DFT results

[DFT-PBEsol] BaGeS2O8 [R-3m, no. 166]: volume of the conventional unit cell (hexagonal axes, Z = 3) = 461.3 Å³
[r²SCAN+rVV10] CdGeSe3 [C222, no. 21]: unit cell volume (20 atoms) = 544.0 Å³
[MACE-MPA-0 (machine-learned potential)] LiBiHf2O6 [P4/mmm]: unit cell volume (10 atoms) = 138.4 Å³
[BEEF-vdW] V2W [Fmmm, no. 69]: unit cell volume = 171.8 Å³, number of formula units Z = 4, volume per atom = 14.32 Å³
[HISS] ZrTi2InB [P4/mmm, no. 123]: conventional cell volume = 85.74 Å³, number of atoms in the cell = 5
[mBEEF] BaPtSnSi2 [I4mm, no. 107]: volume of the conventional unit cell = 218.1 Å³, number of formula units Z = 2
[DFT-r2SCAN] Sr2RuGaN [P4/mmm, no. 123]: unit-cell volume = 109.8 Å³, number of formula units Z = 1
[DFT-HSE06] Cs2AgCl4 [P2_1/m, no. 11]: unit cell volume = 541.9 Å³, number of formula units Z = 2
[HSE06+D3(BJ)] Zr3SSe5 [P3m1, no. 156]: cell volume (9 atoms) = 210.2 Å³
[r²SCANh] Ag24VSb7S32 [Cm]: cell volume = 3067 Å³, number of atoms in the cell = 128
[DFT-r2SCAN] Mg2SnS4 [Pnma, no. 62]: unit cell volume = 612.4 Å³, number of formula units Z = 4
[r²SCAN+SOC] TaAu5 [C2/m, no. 12]: volume of the unit cell = 209.5 Å³, number of formula units Z = 2
[DFT-r2SCAN] V3Os5Si [P-31m, no. 162]: unit cell volume = 241.4 Å³, number of atoms in the cell = 18
[DFT-HSE06] B2O2NH [Cc, no. 9]: unit cell volume = 263.8 Å³, number of atoms in the cell = 24
[DFT-PBEsol] Y2Al3BN6 [R3, no. 146]: volume of the unit cell (hexagonal axes, 36 atoms) = 453.6 Å³
[SG4] CaIrSn3 [I4mm]: unit cell volume (10 atoms) = 246.7 Å³, volume per atom = 24.67 Å³